DFT results

compound & space group & system & method & formation energy from the elements [eV atom⁻¹] & measured \\
\hline
β-strontium carbodiimide & - & - & GGA-PBEsol & -0.9 & SrCN2 (phase not stated): formation enthalpy = -72.5 kcal/mol (298 K) \\
sodium trifluoromanganate & R3m, #160 & - & r²SCAN+U & -2.9 & - \\
BaHgSn & P6$_{3}$/mmc, #194 & - & r²SCAN & -0.7 & - \\
La$_{3}$Co$_{2}$Sn$_{7}$ & Cmmm, #65 & - & GGA-PBE & -0.6 & - \\
BaBeAlI7 & P1 & - & r²SCAN+rVV10 & -1.1 & - \\
Cs$_{4}$CdSb$_{2}$ & R$\bar{3}$m, #166 & - & GGA-PBE & -0.5 & - \\
CuC2N2S2 & - & sheet & MACE-MPA-0 (machine-learned potential) & 0.2 & - \\
NbVAs & P-62m & - & r²SCAN & -0.6 & - \\